Calculated properties

Ru4Al3Ge [Pmmm] by PBEsol -> lowest optical phonon at the zone centre (negative if imaginary) 105.6 cm⁻¹, electron-phonon coupling constant λ 0.308, electrons' mean free path at 300 K 9.767 nm
rhombohedral ScCuS2 [R-3m] by PET-OMat-S (machine-learned potential) -> lowest optical phonon at the zone centre (negative if imaginary) 97.70 cm⁻¹
tetragonal Zr2TiPt [P4/mmm] by LDA -> lowest optical phonon at the zone centre (negative if imaginary) 115.3 cm⁻¹
tetragonal Au2HgSiTe4 [I-42m] by PBEsol+U -> lowest optical phonon at the zone centre (negative if imaginary) 16.33 cm⁻¹
orthorhombic SO2 [P212121], strained +4.5% in shear between [001] and [010] by HSE06+D3 -> lowest optical phonon at the zone centre (negative if imaginary) 46.28 cm⁻¹
tetragonal Ag2ZnSiO4 [I-42m] by PBEsol -> lowest optical phonon at the zone centre (negative if imaginary) -26.91 cm⁻¹
rhombohedral Sc2Ni3Pt [R-3m] by PBEsol -> lowest optical phonon at the zone centre (negative if imaginary) 72.49 cm⁻¹
orthorhombic VMoN2 [Pnnm] by PBEsol -> lowest optical phonon at the zone centre (negative if imaginary) 121.6 cm⁻¹, electron-phonon coupling constant λ 0.840, electrons' mean free path at 300 K 3.495 nm
orthorhombic Sr2Mg3O5 [Immm] by rigid-ion Morse (force field) -> lowest optical phonon at the zone centre (negative if imaginary) 59.87 cm⁻¹
orthorhombic PdGa [Pnma] by PET-MAD-S 1.6 (machine-learned potential) -> lowest optical phonon at the zone centre (negative if imaginary) 84.29 cm⁻¹
TiRh2Cu [P4/mmm] by PBEsol -> lowest optical phonon at the zone centre (negative if imaginary) 154.8 cm⁻¹, resistivity from phonons at 300 K (in the basal plane) 26.28 μΩ cm, resistivity from phonons at 300 K (along c) 45.19 μΩ cm, electron-phonon coupling constant λ 0.424, electrons' mean free path at 300 K 4.052 nm
triclinic SnPbGe2Si8 [P1], +2.4% (010) biaxial strain, out-of-plane dimension fixed by PET-OMat-S (machine-learned potential) -> lowest optical phonon at the zone centre (negative if imaginary) 58.92 cm⁻¹
Ga5P2As2Sb [I-4m2] by PBEsol -> lowest optical phonon at the zone centre (negative if imaginary) 50.03 cm⁻¹, mean lattice thermal conductivity at 300 K 21.61 W/(m K), lattice thermal conductivity across the c axis at 300 K 25.20 W/(m K), mean lattice thermal conductivity at 300 K with a single isotope of each element 22.05 W/(m K)
monoclinic ordered BBr0.5I2.5 [Pm] by optB88-vdW -> lowest optical phonon at the zone centre (negative if imaginary) 33.89 cm⁻¹
tetragonal K2ScH5 [P4/mmm] by SevenNet-0 (machine-learned potential) -> lowest optical phonon at the zone centre (negative if imaginary) -145.5 cm⁻¹
Si2CN4 [Aea2], +1.5% shear strain between [001] and [100] by PBEsol -> lowest optical phonon at the zone centre (negative if imaginary) 94.70 cm⁻¹, mean electronic relative permittivity 3.568, long-wavelength refractive index (mean over directions) 1.889
tetragonal ordered In0.4Al0.6As [I-4m2] by HSE06 -> lowest optical phonon at the zone centre (negative if imaginary) 51.34 cm⁻¹
tetragonal IrCo4 [I4/m] by PBEsol -> lowest optical phonon at the zone centre (negative if imaginary) 157.8 cm⁻¹
Ga3AlN2P2 [Cm], +1.5% uniaxial strain along [010], other dimensions held by PBEsol -> lowest optical phonon at the zone centre (negative if imaginary) 79.51 cm⁻¹
Au2AgCu2Sn [P-4m2] by PET-OMat-S (machine-learned potential) -> lowest optical phonon at the zone centre (negative if imaginary) 51.79 cm⁻¹
tetragonal Zn2Cu [P4/nmm], under biaxial strain of -2.4% in the (001) plane by r2SCAN -> lowest optical phonon at the zone centre (negative if imaginary) 74.89 cm⁻¹
tetragonal Sc3Ni2Hg [P4/mmm] by r2SCAN -> lowest optical phonon at the zone centre (negative if imaginary) 66.76 cm⁻¹
rhombohedral CsIrSe2 [R-3m], keeping the CsIrS2 lattice by PBEsol -> lowest optical phonon at the zone centre (negative if imaginary) 80.18 cm⁻¹, mean electronic relative permittivity 11.60, long-wavelength refractive index (mean over directions) 3.406
scheelite ScVO4, under biaxial strain of +2% in the (110) plane by PBEsol -> lowest optical phonon at the zone centre (negative if imaginary) 160.3 cm⁻¹, mean electronic relative permittivity 6.130, long-wavelength refractive index (mean over directions) 2.476